First-principles data

Within r2SCAN, orthorhombic LaPdSnGe (space group #63) is found to have a volume of the conventional unit cell (Z = 4) of 375.8 Å³ and a volume per atom of 23.49 Å³.